Simulation summary

crystal	symmetry	case	functional	remark	result
SbAs	R3m	-	HSE06+D3	-	ΔHf -0.01 eV atom⁻¹
Al₂GaN₃	Cmc2₁	-	a calculation of effective masses (r2SCAN on HSE06's structure, without spin-orbit coupling)	-	magnitude of the exchange splitting of the conduction band edge 0.00 eV; splitting between the lowest and next conduction bands at the conduction band minimum 1.69 eV; minimum splitting between the top two valence bands near the VBM 0.02 eV; lowest hole effective mass in any crystal direction 0.51 m_e; hole effective mass in the heaviest direction 2.99 m_e; depth of the highest opposite-spin valence state below the valence band maximum 0.00 eV
amorphous In35Sn35Mg30 oxide	-	-	r2SCAN+rVV10	a learned potential made the glass; this method failed its lab check; its conductivities tend to be low	harmonic (Allen-Feldman) thermal conductivity at 600 K 0.941 W m-1 K-1
SnZnP₁₄	Pnma	carbon incorporated on the phosphorus sublattice (CP), site 8d at 0.02 0.58 0.85	r2SCAN with HSE06 band edges	-	(0/−) thermodynamic transition level above the valence band edge 0.45 eV; (0/−) thermodynamic transition level below the conduction band edge 1.44 eV
Ce5Si3	I4/mcm	-	r2SCAN	-	Ce 5d contribution to N(EF) in states per eV per Ce atom 0.69; Ce 4f contribution to N(EF) in states per eV per Ce atom 1.00; Si 3p contribution to N(EF) in states per eV per Si atom 0.10
BiCuCs₂	Cmcm	-	PBEsol	-	ΔHf -0.21 eV atom⁻¹
PuMnAgO₆	P3̄1c	-	r2SCAN shifted to the HSE06 gap	-	computed absorption onset relative to the band gap 0.02 eV; direct absorption onset at α = 10 μm⁻¹ 1.58 eV; optical absorption coefficient for vertical transitions at a wavelength of 589 nm 21 per μm; ideal solar conversion efficiency of a 0.5 micron thick PV cell without phonon-assisted absorption 32.0 %
Pd₃Te₂	Cmcm	-	PBEsol + spin-orbit coupling	-	a-axis plasma energy 4.8 eV; ωp (E ∥ b) 3.2 eV; Drude plasma energy ħω_p in the c direction 5.1 eV
Al₃Sr₂O₆F	P1̄	-	HSE06	-	computed Eg (direct) 6.23 eV; computed electronic band gap Eg with SOC included 6.22 eV
DyNaS₂	R3̄m	-	r2SCAN	-	B/G 1.48; longitudinal elastic wave velocity (vl) 4.56 km/s; sound velocity vT (shear mode) 2.72 km/s; mean sound velocity vm 3.01 km/s; Debye temperature θD 317 K; minimum phonon thermal conductivity 0.70 W m-1 K-1
Ga₄Nb₂Ca	I4/mmm	-	r2SCAN	-	interband imaginary permittivity ε″ at 3 eV 17; interband imaginary permittivity ε″ at 5 eV 12
MgHfO3	R-3	-	AM05	-	C33 232.9 GPa; C44 71.42 GPa; Poisson's ratio from the Hill-averaged bulk and shear moduli 0.284; polycrystalline longitudinal sound velocity 5.970 km/s; transverse elastic wave velocity in the polycrystal 3.280 km/s; elastic-constant Debye temperature TD 483.8 K
AgZrHf	Immm	-	SG4	doubtful: it includes the strain energy of another functional's geometry	ΔE vs. P4/mmm order 3.124 meV atom⁻¹
AlAuTi	I4mm	-	PBEsol	-	C13 121.3 GPa; C33 188.2 GPa; C44 90.50 GPa; free-carrier plasma energy averaged over all directions 4.159 eV; ħω_p,ab 4.096 eV; unscreened plasma frequency along c 4.281 eV
La4IrSe2S	P2/m	-	r2SCAN+rVV10	-	electric field gradient Vzz at S 0.94 ×10²¹ V/m²; (Vxx − Vyy)/Vzz at the S site 0.34; magnitude of e²qQ/h at the S site 1.58 MHz; highest nuclear quadrupole resonance frequency of sulfur 0.803 MHz
LaTiSn	P4/nmm	-	r2SCAN	-	total magnetic moment per atom 0.12 μB per atom